Simulation summary

Crystal; Space group; Theory; Surface energy per unit area [J/m^2]; experiment
monoclinic PdBa₄ (001) surface; P2/m, No. 10; r2SCAN; 0.26; -
ramsdellite TiO₂ (100) surface; Pnma, No. 62; r2SCAN; 0.59; TiO2 (rutile, P42/mnm): mean surface energy 2.2 J/m² (calorimetry)